When NaLi₂NpCl₆ (space group R3) is calculated with r2SCAN meta-GGA, the net magnetization is 0.40 Bohr magnetons per atom. When Y2Ni3GaGe4 (space group P-4m2) is calculated with r2SCAN meta-GGA, the atomic volume is 16.3 A^3/atom.